We ran r²SCAN on the Ta-Pd-Au compound TaPdAu2 [#11] and found that its V_zz(Pd) is -4.99 ×10²¹ V/m² and its η_Q(Pd) is 0.60.

When the K-Hg compound K2Hg7 [#164] is calculated with r²SCAN, the unscreened free-carrier plasma energy ħω_p is 3.96 eV, the minimum Drude plasma frequency over polarization directions is 3.71 eV, the lowest volume plasmon energy E_p is 6.53 eV, the solar absorptivity of the opaque material is 45 %, the luminous transmittance of a 10 nm thick film is 35 % and the hyperbolic spectral bandwidth Δ(ħω) is 0.00 eV.

We ran r2SCAN+rVV10 on K4EuP2S8 [#72] and found that its K_0 is 26 GPa.

When C12H12N2 [P-1] is calculated with r2SCAN+rVV10, the average partial charge on carbon by Bader partitioning is 0.13 e, the average partial charge on hydrogen by Bader partitioning is 0.09 e and the average partial charge on nitrogen by Bader partitioning is -1.31 e.

We ran r2SCAN+rVV10 with HSE06 band edges on the point defect Br_S in palladium thiophosphate [#164] (site 2d at 1/3 2/3 0.6) (remark: further charges may be stable) and found that its ZPL for capture of a valence-band hole (initial charge state -1) is 1.85 eV, its Franck–Condon relaxation energy on hole trapping by the -1 charge state is 0.51 eV, its ⟨ħω⟩ (h⁺ capture, initial q = -1) is 22 meV, its lower bound to the Huang-Rhys S factor for hole capture at a centre in charge state -1 is 23.4, its crossing-point barrier for nonradiative multiphonon hole capture by the center in charge state -1 is 0.87 eV and its vertical emission energy for radiative hole capture by the -1 state is 1.34 eV.

When the Ba-Mg-Ga-Al compound BaMg2Ga4Al [#166] is calculated with r²SCAN, the real part of the dielectric function at 633 nm is -14 and the imaginary relative permittivity (2nk) at 633 nm is 24.

We ran r2SCAN + spin-orbit coupling on conduction electrons in Ca4OCl6 [#186] and found that its S at carrier concentration 1e+18 cm⁻³ and T = 600 K is -766 μV/K, its S at carrier concentration 1e+19 cm⁻³ and T = 600 K is -567 μV/K, its S at carrier concentration 1e+20 cm⁻³ and T = 600 K is -369 μV/K and its S at carrier concentration 1e+21 cm⁻³ and T = 600 K is -174 μV/K.

When a Pbcn W2C(101)/Fm-3m HfO2(111) stack is calculated with r2SCAN+rVV10, the closest atomic contact across the interface is 2.04 angstrom and the interface dipole (ID) is 0.324 eV.